DFT results

formula; symmetry; system; method; remark; result
GaMoVC; No. 186; -; r²SCAN; -; "wavelength (dip in reflectance) 650 nm; reflectance (dip in reflectance) 42 %"
Ruddlesden-Popper K₃Zn₂F₇; -; Zn-on-K antisite defect, Wyck. 4e, frac. coords 0 0 0.18, defect's lowest-energy growth limit; r²SCAN with HSE06 band edges; -; formation energy with Fermi level in mid gap 1.01 eV
amorphous MgAl2O4; -; Ge on Al's site; HSE; "this method missed its lab check; a learned potential made the glass"; "standard deviation over sites of the vertical level above valence band (charge 0 to +1) 0.54 eV; standard deviation over sites of the vertical level above valence band (charge -1 to 0) 0.33 eV"
Im-3m W(110) on Pm-3m TmAu(110); -; -; r²SCAN+rVV10; -; "work of separation 3.48 J/m²; shortest distance across 2.86 Å; contact potential 1.57 eV"
Pd4Sc3Y2Si6; No. 71; -; r²SCAN; -; "field gradient Vzz (Y) -0.56 ×10²¹ V/m²; field gradient's asymmetry (Y) 0.64; field gradient Vzz (Pd) 7.92 ×10²¹ V/m²; field gradient's asymmetry (Pd) 0.52; quadrupole coupling size (Pd) 126 MHz; highest NQR line (Pd) 36.2 MHz"
InCs6As3; No. 11; -; r²SCAN+rVV10; -; "mean phonon frequency (Cs) 57 cm-1; mean phonon frequency (In) 112 cm-1; mean phonon frequency (As) 103 cm-1"
Cs2IrCl4Br2; I4/mmm; (100) surface, 3.7 Å film; LDA; -; net magnetic moment 0.11 μB per atom
VLa2MgO6(11-20) surface; No. 148; thickness t = 5.5 Å; GGA-PBEsol; -; surface energy 1.00 J/m²
Cu3MnS4; P-43m; -; r²SCAN; -; "shear modulus 23.7 GPa; Young's modulus 60.3 GPa; Poisson ratio 0.27; density 3.94 g/cm³; hydrostatic bulk modulus 44.1 GPa; universal anisotropy index 0.37"
In5Cu2Zr4; No. 139; -; r²SCAN; -; volume 20.3 Å³ per atom
NpBi2PbO8; No. 65; -; HSE; -; theoretical band gap 0.00 eV
LaCr0.25Ti0.75O3; No. 62; random substitutional alloy; HSE; -; theoretical band gap 1.99 eV